DFT results

PET-OMat-S (machine-learned potential) predicts that TiRhCoGe in R3m, #160 has a volume of the conventional unit cell (hexagonal axes, 12 atoms) of 164.4 Å³.
r2SCAN gives Ti2VMo2 in I4mm, #107 a volume of the conventional unit cell (Z = 2) of 155.3 Å³.
PET-OMat-S (machine-learned potential) gives MnFePdNi9 in Amm2, #38 a volume of the conventional unit cell (Z = 2) of 274.3 Å³ and a volume per atom of 11.43 Å³.
PBEsol predicts that fluorite-type HgF2 has a volume of the conventional unit cell of 172.9 Å³ and a number of atoms in the cell of 12.
PBEsol predicts that Sr2MnO3 in Immm has a volume of the conventional unit cell of 170.6 Å³ and a number of atoms in the cell of 12.
PBEsol predicts that Ca4La2AlInO2 in I4/mmm has a volume of the conventional unit cell of 463.9 Å³ and a number of atoms in the cell of 20.
PET-OMat-S (machine-learned potential) gives MoAg3 in Pmmm, #47 a volume of the conventional unit cell of 68.64 Å³ and a number of atoms in the cell of 4.
r2SCAN+D4 predicts that Ge2Se in Cmcm, #63 has a volume of the conventional unit cell (Z = 4) of 298.0 Å³.
r2SCAN+rVV10 gives P2Te2O9 in Cc, #9 a volume of the conventional unit cell of 668.7 Å³ and a number of atoms in the cell of 52.
PBEsol predicts that rocksalt RbF in Fm-3m, #225 has a volume of the conventional unit cell of 176.5 Å³, a number of atoms in the cell of 8 and a volume per atom of 22.07 Å³.
MACE-MPA-0 (machine-learned potential) predicts that bcc Ta has a volume of the conventional unit cell (2 atoms) of 36.55 Å³.
PBE gives CsMnO4 in I41/amd, #141 a volume of the conventional unit cell (Z = 4) of 497.5 Å³.
r2SCAN gives NbFePt4 in C2/m, #12 a volume of the conventional unit cell (12 atoms) of 182.0 Å³ and a volume per atom of 15.17 Å³.
r2SCAN+rVV10 gives Ag3TiF7 in R3m, #160 a volume of the conventional unit cell (hexagonal axes) of 426.9 Å³, a number of atoms in the cell of 33 and a volume per atom of 12.94 Å³.
PET-OMAD-S (machine-learned potential) gives GeS2 in P42/mnm a volume of the conventional unit cell (6 atoms) of 117.6 Å³.
r2SCAN gives Y2BeAl2O7 in P-421m a volume of the conventional unit cell (24 atoms) of 276.0 Å³.
r2SCAN predicts that SrGa2 in I41/amd, #141 has a volume of the conventional unit cell of 301.3 Å³ and a number of formula units Z of 4.
MACE-MPA-0 (machine-learned potential) gives Ca2ZnO3 in P-3m1, #164 a volume of the conventional unit cell of 76.10 Å³, a number of formula units Z of 1 and a volume per atom of 12.68 Å³.
r2SCAN predicts that Hf2Ti2C3N in R-3m, #166 has a volume of the conventional unit cell (hexagonal axes, 24 atoms) of 267.4 Å³.
r2SCAN+rVV10 predicts that Ba2ZrS4 in P21/m has a volume of the conventional unit cell of 419.9 Å³, a number of formula units Z of 2 and a volume per atom of 29.99 Å³.
PBEsol predicts that MoGe2C3 in P3m1, #156 has a volume of the conventional unit cell of 73.11 Å³ and a number of formula units Z of 1.
PET-OMat-S (machine-learned potential) gives HfTi2InB in P4/mmm, #123 a volume of the conventional unit cell (5 atoms) of 86.93 Å³ and a volume per atom of 17.39 Å³.
MS-B86bl predicts that TaNbCo3Al3 in P4mm has a volume of the conventional unit cell of 110.8 Å³ and a number of formula units Z of 1.
PET-OMAD-S (machine-learned potential) gives TaWSi2C4 in P3m1 a volume of the conventional unit cell of 94.53 Å³, a number of formula units Z of 1 and a volume per atom of 11.82 Å³.
PET-OMat-S (machine-learned potential) predicts that Dy2IrNi in Fm-3m has a volume of the conventional unit cell (16 atoms) of 314.5 Å³.
PBE gives SiSn in P-6m2, #187 a volume of the conventional unit cell of 223.2 Å³ and a number of atoms in the cell of 8.
r2SCAN+rVV10 gives CaCdGe2As4 in I-4 a volume of the conventional unit cell of 414.6 Å³ and a number of atoms in the cell of 16.
Hartree-Fock+SOC gives HfSnS4 in Pnc2 a volume of the conventional unit cell of 277.3 Å³, a number of atoms in the cell of 12 and a volume per atom of 23.11 Å³.
PET-MAD-S 1.6+D3(BJ) (machine-learned potential) predicts that AlPS2Se2 in P-4 has a volume of the conventional unit cell (12 atoms) of 309.8 Å³.
MACE-MPA-0 (machine-learned potential) gives PbSb2O6 in P-31m a volume of the conventional unit cell of 137.6 Å³, a number of formula units Z of 1 and a volume per atom of 15.29 Å³.
rigid-ion Morse (force field) predicts that SrCaTi2O6 in P4/mmm, #123 has a volume of the conventional unit cell of 117.3 Å³ and a number of formula units Z of 1.
PBEsol gives Ca3MgZn2N2Sb2 in Pm, #6 a volume of the conventional unit cell (Z = 1) of 199.9 Å³.